Computed values

Calculations on ZrVW₂N₂ (Amm2) with PBEsol+DMFT yield a largest paramagnetic-state d-shell local moment at long times of 0.195 μ_B, a largest instantaneous d-electron local moment of 1.799 μ_B and a quasiparticle mass renormalization of 1.113.